First-principles data

AgAl4 in I4/m was studied in r2SCAN, where its energy above hull equals 66 meV/atom, its cohesive energy equals 3.40 eV/atom, its states at Fermi level equals 0.32 per eV per atom, its unenhanced Sommerfeld coefficient equals 3.80 mJ/(mol K²) and its density equals 4.38 g/cm³.
AgPb2NpO8 in C2/m was studied in r2SCAN, where its energy above hull equals 58 meV/atom, its cohesive energy equals 4.43 eV/atom, its states at Fermi level equals 0.10 per eV per atom, its unenhanced Sommerfeld coefficient equals 2.8 mJ/(mol K²), its density equals 8.54 g/cm³ and its formation energy with spin-orbit coupling equals -1.447 eV/atom.
Within r2SCAN, Ti3Mn8Ga in Cm is found to have a cohesive energy of 3.66 eV/atom, a states at Fermi level of 0.59 per eV per atom, an unenhanced Sommerfeld coefficient of 16.8 mJ/(mol K²) and a density of 6.42 g/cm³.
half-Heusler ZrRuSb was studied in r2SCAN, where its vibrational entropy (50 K) equals 11.4 J/(mol K), its vibrational entropy (100 K) equals 39.3 J/(mol K), its vibrational entropy (200 K) equals 82.5 J/(mol K), its vibrational entropy (298 K) equals 110.4 J/(mol K), its vibrational entropy (600 K) equals 161.7 J/(mol K) and its vibrational entropy (1000 K) equals 199.8 J/(mol K).
FeZn2 in Cmcm was studied in PBEsol+DMFT, where its electronic heat capacity coefficient γ equals 54.69 mJ/(mol K²).
Within r2SCAN, beta-KSiH3 in Pnma is found to have an isochoric heat capacity (50 K) of 23.0 J/(mol K), an isochoric heat capacity (100 K) of 42.0 J/(mol K), an isochoric heat capacity (200 K) of 60.0 J/(mol K), an isochoric heat capacity (298 K) of 71.5 J/(mol K), an isochoric heat capacity (600 K) of 94.0 J/(mol K) and an isochoric heat capacity (1000 K) of 109.0 J/(mol K).
Within PBEsol+DMFT, MoSi4C5 in R3m is found to have an electronic heat capacity coefficient γ of 3.11 mJ/(mol K²).
CoAlGe in P4/nmm was studied in PBEsol+DMFT, where its electronic heat capacity coefficient γ equals 4.734 mJ/(mol K²).
NbPdPt2 in Pmmn was studied in r2SCAN, where its energy above hull equals 0.0 meV/atom, its cohesive energy equals 6.16 eV/atom, its states at Fermi level equals 0.45 per eV per atom, its unenhanced Sommerfeld coefficient equals 4.24 mJ/(mol K²), its density equals 15.79 g/cm³ and its formation energy with spin-orbit coupling equals -0.668 eV/atom.
Within r²SCAN+rVV10, amorphous Si27.4Zr8.6O48N16 (remark: a learned potential made the glass) is found to have a vibrational entropy at 300 K of 1.71 k_B per atom and a zero-point energy of 97.7 meV/atom.
ordered NiSb0.5As1.5 in Pm was studied in r2SCAN, where its energy above hull equals 23 meV/atom, its cohesive energy equals 3.64 eV/atom, its states at Fermi level equals 0.38 per eV per atom, its unenhanced Sommerfeld coefficient equals 2.70 mJ/(mol K²), its density equals 7.36 g/cm³ and its formation energy with spin-orbit coupling equals -0.234 eV/atom.
Within PBEsol+DMFT, Ti6O in P-31c (biaxially strained by +2% in the (0001) plane, cell otherwise fixed) is found to have an electronic heat capacity coefficient γ of 13.650 mJ/(mol K²).
Within PBEsol+DMFT, Zr4Co3Ga in P4/mmm is found to have an electronic heat capacity coefficient γ of 30.832 mJ/(mol K²).
Within r²SCAN+rVV10, Ge2VSe4 in R-3m is found to have an energy above hull of 41 meV/atom, a cohesive energy of 3.90 eV/atom, a states at Fermi level of 0.31 per eV per atom, an unenhanced Sommerfeld coefficient of 5.11 mJ/(mol K²) and a density of 5.52 g/cm³.
Within a learned potential, harmonic, at constant volume, without any electrons' part, on a structure that the potential relaxed and DFT didn't, Na8LiAl3F18 in P3 is found to have a harmonic heat capacity at 298 K by a learned potential of 615 J/(mol K).
Within PBEsol+DMFT, PtCo5Al6 in Cmmm is found to have an electronic heat capacity coefficient γ of 38.95 mJ/(mol K²).